{"formula": "AlPdCaSr", "sg": "R3m, #160", "xc": "r2SCAN+rVV10", "unscreened intraband plasma energy [eV]": 4.44, "minimum principal-axis bare plasma energy ħω_p,min [eV]": 3.81, "energy of the lowest plasmon mode [eV]": 8.63, "negative of the ratio of the real to the imaginary part of the permittivity at 633 nm": 1.8, "solar absorptivity of the opaque material [%]": 29, "luminous transmittance T_lum for a 10 nm thin film [%]": 61}
{"formula": "FeNiPdPt", "sg": "I-4m2", "xc": "r²SCAN", "unscreened intraband plasma energy [eV]": 5.71, "minimum principal-axis bare plasma energy ħω_p,min [eV]": 5.59, "negative of the ratio of the real to the imaginary part of the permittivity at 633 nm": 0.30, "solar absorptivity of the opaque material [%]": 33, "luminous transmittance T_lum for a 10 nm thin film [%]": 14, "width of the hyperbolic frequency range [eV]": 0.00}
{"formula": "Y8BTe4Se3", "sg": "R-3m, #166", "xc": "r2SCAN+rVV10", "unscreened intraband plasma energy [eV]": 2.42, "minimum principal-axis bare plasma energy ħω_p,min [eV]": 1.92, "energy of the lowest plasmon mode [eV]": 16.22, "solar absorptivity of the opaque material [%]": 59, "luminous transmittance T_lum for a 10 nm thin film [%]": 59, "width of the hyperbolic frequency range [eV]": 0.00}
{"formula": "Rh7Fe", "sg": "Fm-3m, #225", "xc": "r²SCAN", "unscreened intraband plasma energy [eV]": 6.36, "minimum principal-axis bare plasma energy ħω_p,min [eV]": 6.06, "energy of the lowest plasmon mode [eV]": 9.07, "negative of the ratio of the real to the imaginary part of the permittivity at 633 nm": 1.0, "solar absorptivity of the opaque material [%]": 19, "luminous transmittance T_lum for a 10 nm thin film [%]": 11}
{"formula": "YZr8", "sg": "I4/mmm", "xc": "r²SCAN", "unscreened intraband plasma energy [eV]": 4.50, "minimum principal-axis bare plasma energy ħω_p,min [eV]": 4.28, "energy of the lowest plasmon mode [eV]": 7.94, "negative of the ratio of the real to the imaginary part of the permittivity at 633 nm": 0.34, "solar absorptivity of the opaque material [%]": 36, "luminous transmittance T_lum for a 10 nm thin film [%]": 26}
{"formula": "La2Zn5Pb", "sg": "Cmcm", "xc": "r²SCAN", "unscreened intraband plasma energy [eV]": 2.75, "minimum principal-axis bare plasma energy ħω_p,min [eV]": 1.86, "energy of the lowest plasmon mode [eV]": 12.13, "solar absorptivity of the opaque material [%]": 42, "luminous transmittance T_lum for a 10 nm thin film [%]": 20, "width of the hyperbolic frequency range [eV]": 0.00}
{"formula": "IrZr2", "sg": "I4/mcm, #140", "xc": "r²SCAN", "unscreened intraband plasma energy [eV]": 3.39, "energy of the lowest plasmon mode [eV]": 15.55, "solar absorptivity of the opaque material [%]": 41, "luminous transmittance T_lum for a 10 nm thin film [%]": 20, "width of the hyperbolic frequency range [eV]": 0.00, "mean imaginary part of the interband dielectric function from 800 to 2500 nm": 49}
{"formula": "Pt5Ge", "sg": "C2/m, #12", "xc": "r²SCAN", "unscreened intraband plasma energy [eV]": 3.18, "minimum principal-axis bare plasma energy ħω_p,min [eV]": 2.92, "negative of the ratio of the real to the imaginary part of the permittivity at 633 nm": 0.37, "solar absorptivity of the opaque material [%]": 33, "luminous transmittance T_lum for a 10 nm thin film [%]": 20, "mean imaginary part of the interband dielectric function from 800 to 2500 nm": 64}
{"formula": "Zr3GeP", "sg": "Cmcm, #63", "xc": "r²SCAN", "unscreened intraband plasma energy [eV]": 2.59, "minimum principal-axis bare plasma energy ħω_p,min [eV]": 2.18, "energy of the lowest plasmon mode [eV]": 17.85, "solar absorptivity of the opaque material [%]": 47, "luminous transmittance T_lum for a 10 nm thin film [%]": 29, "width of the hyperbolic frequency range [eV]": 0.00}
{"formula": "AgLa3", "sg": "P4/mmm, #123", "xc": "r²SCAN", "unscreened intraband plasma energy [eV]": 4.32, "minimum principal-axis bare plasma energy ħω_p,min [eV]": 4.13, "energy of the lowest plasmon mode [eV]": 9.95, "negative of the ratio of the real to the imaginary part of the permittivity at 633 nm": 0.68, "solar absorptivity of the opaque material [%]": 30, "luminous transmittance T_lum for a 10 nm thin film [%]": 26}
{"formula": "Cu2At3", "sg": "Imm2, #44", "xc": "r2SCAN+rVV10", "unscreened intraband plasma energy [eV]": 2.76, "minimum principal-axis bare plasma energy ħω_p,min [eV]": 2.69, "energy of the lowest plasmon mode [eV]": 1.47, "width of the transparent region above the plasmon frequency [eV]": 1.83, "solar absorptivity of the opaque material [%]": 69, "luminous transmittance T_lum for a 10 nm thin film [%]": 92}
{"formula": "In2AuRh2", "sg": "P4/mbm, #127", "xc": "r²SCAN", "unscreened intraband plasma energy [eV]": 4.40, "minimum principal-axis bare plasma energy ħω_p,min [eV]": 4.35, "energy of the lowest plasmon mode [eV]": 11.41, "negative of the ratio of the real to the imaginary part of the permittivity at 633 nm": 0.27, "solar absorptivity of the opaque material [%]": 42, "luminous transmittance T_lum for a 10 nm thin film [%]": 33}
{"formula": "MgCu2-type Pt2Ba", "xc": "r²SCAN", "unscreened intraband plasma energy [eV]": 3.37, "energy of the lowest plasmon mode [eV]": 11.67, "solar absorptivity of the opaque material [%]": 47, "luminous transmittance T_lum for a 10 nm thin film [%]": 19, "mean imaginary part of the interband dielectric function from 800 to 2500 nm": 22}
{"formula": "RhW3B3", "sg": "Cmcm, #63", "xc": "r²SCAN", "unscreened intraband plasma energy [eV]": 3.60, "minimum principal-axis bare plasma energy ħω_p,min [eV]": 2.95, "solar absorptivity of the opaque material [%]": 39, "luminous transmittance T_lum for a 10 nm thin film [%]": 16, "width of the hyperbolic frequency range [eV]": 0.00, "mean imaginary part of the interband dielectric function from 800 to 2500 nm": 49}
{"formula": "Al9Co3Y2", "sg": "Cmcm, #63", "xc": "r²SCAN", "unscreened intraband plasma energy [eV]": 2.85, "minimum principal-axis bare plasma energy ħω_p,min [eV]": 2.05, "energy of the lowest plasmon mode [eV]": 16.64, "solar absorptivity of the opaque material [%]": 49, "luminous transmittance T_lum for a 10 nm thin film [%]": 18, "width of the hyperbolic frequency range [eV]": 0.00}
{"formula": "GaTa5Ge2", "sg": "I4/mcm, #140", "xc": "r²SCAN", "unscreened intraband plasma energy [eV]": 3.05, "minimum principal-axis bare plasma energy ħω_p,min [eV]": 2.75, "energy of the lowest plasmon mode [eV]": 20.70, "solar absorptivity of the opaque material [%]": 46, "luminous transmittance T_lum for a 10 nm thin film [%]": 21, "width of the hyperbolic frequency range [eV]": 0.00}
{"formula": "Mo7V5", "sg": "C2/m, #12", "xc": "r²SCAN", "unscreened intraband plasma energy [eV]": 6.72, "minimum principal-axis bare plasma energy ħω_p,min [eV]": 6.40, "energy of the lowest plasmon mode [eV]": 11.21, "negative of the ratio of the real to the imaginary part of the permittivity at 633 nm": 0.07, "solar absorptivity of the opaque material [%]": 33, "luminous transmittance T_lum for a 10 nm thin film [%]": 15}
{"formula": "ZnCu2Ni5", "sg": "I4/mmm, #139", "xc": "r²SCAN", "unscreened intraband plasma energy [eV]": 4.85, "minimum principal-axis bare plasma energy ħω_p,min [eV]": 4.61, "energy of the lowest plasmon mode [eV]": 10.96, "negative of the ratio of the real to the imaginary part of the permittivity at 633 nm": 0.61, "solar absorptivity of the opaque material [%]": 30, "luminous transmittance T_lum for a 10 nm thin film [%]": 25}
{"formula": "ZnPd3Y3", "sg": "Cmcm, #63", "xc": "r²SCAN", "unscreened intraband plasma energy [eV]": 3.17, "minimum principal-axis bare plasma energy ħω_p,min [eV]": 2.11, "energy of the lowest plasmon mode [eV]": 12.16, "negative of the ratio of the real to the imaginary part of the permittivity at 633 nm": 0.52, "solar absorptivity of the opaque material [%]": 38, "luminous transmittance T_lum for a 10 nm thin film [%]": 38}
{"formula": "Au5RhY6", "sg": "Immm, #71", "xc": "r²SCAN", "unscreened intraband plasma energy [eV]": 4.77, "minimum principal-axis bare plasma energy ħω_p,min [eV]": 4.24, "energy of the lowest plasmon mode [eV]": 12.02, "negative of the ratio of the real to the imaginary part of the permittivity at 633 nm": 0.51, "solar absorptivity of the opaque material [%]": 38, "luminous transmittance T_lum for a 10 nm thin film [%]": 53}
{"formula": "BiAlMg6", "sg": "Amm2, #38", "xc": "r²SCAN", "unscreened intraband plasma energy [eV]": 5.98, "minimum principal-axis bare plasma energy ħω_p,min [eV]": 5.62, "energy of the lowest plasmon mode [eV]": 11.91, "negative of the ratio of the real to the imaginary part of the permittivity at 633 nm": 1.3, "solar absorptivity of the opaque material [%]": 18, "luminous transmittance T_lum for a 10 nm thin film [%]": 15}
{"formula": "CuAuGe", "sg": "P4/nmm", "xc": "r²SCAN", "unscreened intraband plasma energy [eV]": 8.04, "minimum principal-axis bare plasma energy ħω_p,min [eV]": 7.43, "energy of the lowest plasmon mode [eV]": 14.24, "negative of the ratio of the real to the imaginary part of the permittivity at 633 nm": 0.52, "solar absorptivity of the opaque material [%]": 24, "luminous transmittance T_lum for a 10 nm thin film [%]": 17}
{"formula": "FeCo2NiN", "sg": "P4/mmm", "xc": "r²SCAN", "unscreened intraband plasma energy [eV]": 3.41, "energy of the lowest plasmon mode [eV]": 12.66, "solar absorptivity of the opaque material [%]": 45, "luminous transmittance T_lum for a 10 nm thin film [%]": 25, "width of the hyperbolic frequency range [eV]": 0.00, "mean imaginary part of the interband dielectric function from 800 to 2500 nm": 35}
{"formula": "Sc6CO2N3", "sg": "C2/m, #12", "xc": "r²SCAN", "unscreened intraband plasma energy [eV]": 3.91, "minimum principal-axis bare plasma energy ħω_p,min [eV]": 3.83, "energy of the lowest plasmon mode [eV]": 1.44, "width of the transparent region above the plasmon frequency [eV]": 0.48, "solar absorptivity of the opaque material [%]": 61, "luminous transmittance T_lum for a 10 nm thin film [%]": 68}